DFT results

| Compound | Space group | Case | Method | Remark | Result |
|---|---|---|---|---|---|
| tetragonal CaSbS₂F | P4/nmm | neutral V_S center, S-rich chemical potential, lattice site 2c, frac. coords. [0.25, 0.25, 0.38] | r²SCAN+rVV10 | Another defect let the crystal relax to a form that is 11 meV per atom lower, so the crystal is unstable at 0 K, and these numbers are for the undistorted form | formation energy before geometry optimization 1.61 eV; net magnetic moment change Δμ 0.0 Bohr magnetons |
| monoclinic LiFe₄(PO₄)₄ | C2 | - | r²SCAN+U | - | V/N 10.6 Å3/atom |
| Ba2FeScO5 | Cmc21 | - | r²SCAN+U | - | net magnetization 0.00 Bohr magnetons per atom |
| triclinic AsSe₅F | P1 | - | rVV10 | - | theoretical density 4.484 g/cm3; avg. NN distance rNN 2.260 angstrom; a-axis length 4.100 angstrom; cell parameter along the b axis 5.073 angstrom; unit-cell parameter c 9.108 angstrom; ⟨dNN⟩ for Se 2.413 angstrom |
| orthorhombic AgInTiS₃ | Cmcm | - | r²SCAN | - | EFG Vzz (Ti) 3.24 ×10²¹ V/m²; quadrupole asymmetry parameter for titanium 0.35; magnitude of e²qQ/h at the Ti site 19.4 MHz; Ti NQR frequency ν_NQR (highest line) 4.10 MHz |
| C13H14O5 | P21 | - | r²SCAN+rVV10 | - | elastic modulus c46 -3.6 GPa |
| NaAlSiSe4 | I-4 | - | GGA-PBEsol | without LO-TO splitting | highest-frequency Γ mode without LO–TO splitting 429 1/cm |
| wurtzite HgTe | - | - | r²SCAN+rVV10 | - | absorptance averaged over the solar spectrum in the opaque limit 66 %; luminous transmittance of a 10 nm thick film 44 %; energy width ΔE of the hyperbolic window 0.00 eV; mean imaginary dielectric constant ε₂ due to interband transitions at wavelengths of 800 to 2500 nm 3.6 |
| hexagonal Ba₃(BO₃)As | P6₃/mmc | V_B center | r²SCAN with HSE06 band edges | further charges may be stable | N_unpaired (q = -1) 0.00; N_unpaired (q = -2) 1; N_unpaired (q = -3) 0.00 |
| monoclinic C₁₀H₁₆Br₆In₂P₂ | Pm | - | r²SCAN+rVV10 | - | elastic modulus c44 4.7 GPa; elastic modulus c55 7.1 GPa; elastic modulus c66 2.5 GPa; elastic modulus c15 -1.1 GPa; elastic modulus c25 0.5 GPa; elastic modulus c35 1.3 GPa |
| orthorhombic BaCoO₃ | Cmcm | - | r²SCAN+U shifted to the HSE06 gap | - | static index of refraction (electronic only) 2.19; ε_inf 4.79; refractive index n (λ = 589 nm) 2.36; long-wavelength birefringence 0.204; Δn(589 nm) 0.281; photon energy at which the direct absorption coefficient reaches 1 μm⁻¹ 2.85 eV |
| tetragonal InAlP₂(100) surface | P4₁2₁2 | - | r²SCAN+rVV10 | - | surface energy γ 0.69 J/m^2 |